Q: What does PET-OMAD-S (machine-learned potential) give for SnIn2Te4 [I-4m2]?
A: The volume of the unit cell (Z = 2) is 437.2 Å³.

Q: What does DFT-r2SCAN give for In5Al2GaS8 [C2]?
A: The volume of the unit cell is 756.0 Å³, the number of atoms in the cell is 32 and the volume per atom is 23.63 Å³.

Task: estimate the rVV10 result for HfTe5 [Cmcm].
Answer: volume of the unit cell (24 atoms) 830.5 Å³

Q: What does DFT-r2SCAN give for MnU4N8 [I4/mmm]?
A: The volume of the unit cell (26 atoms) is 315.4 Å³.

Task: estimate the r2SCAN+U result for Mg3NiFe2Sc2Mo4O16 [P2/m].
Answer: volume of the unit cell 324.2 Å³, number of atoms in the cell 28 and volume per atom 11.58 Å³

Task: estimate the DFT-r2SCAN result for Ga2ScAlO6 [R3].
Answer: volume of the unit cell (hexagonal axes) 297.5 Å³ and number of formula units Z 3

Task: estimate the GFN1-xTB (tight binding) result for ZrTi3O8 [P-4m2].
Answer: volume of the unit cell 131.5 Å³ and number of formula units Z 1

Q: What does PET-OMAD-S (machine-learned potential) give for Sc2GaN3 [Immm]?
A: The volume of the unit cell is 127.5 Å³ and the number of formula units Z is 2.

Task: estimate the PET-OMat-S+D3(BJ) (machine-learned potential) result for ScAlN2 [P-4m2].
Answer: volume of the unit cell 49.19 Å³ and number of atoms in the cell 4

Q: What does DFT-HSE06 give for MgTiPtCu [F-43m]?
A: The volume of the unit cell (Z = 4) is 241.1 Å³.

Q: What does PBE+rVV10L give for zinc-blende MoN?
A: The volume of the unit cell (Z = 4) is 99.66 Å³.

Q: What does DFT (LDA) give for Ge2ZrTiO6 [I4mm]?
A: The volume of the unit cell is 253.1 Å³ and the number of atoms in the cell is 20.

Q: What does DFT-r2SCAN give for MgCd3S2Se2 [R3m]?
A: The volume of the unit cell (hexagonal axes, 24 atoms) is 504.0 Å³.

Q: What does EAM (force field) give for FePtCu2 [I-4m2]?
A: The volume of the unit cell is 95.50 Å³ and the number of formula units Z is 2.

Task: estimate the PET-OMAD-S (machine-learned potential) result for Ir [I4/mmm].
Answer: volume of the unit cell (2 atoms) 28.94 Å³ and volume per atom 14.47 Å³

Q: What does DFT-HSE06 give for AlB4As5 [R3m]?
A: The volume of the unit cell (hexagonal axes, 30 atoms) is 457.8 Å³.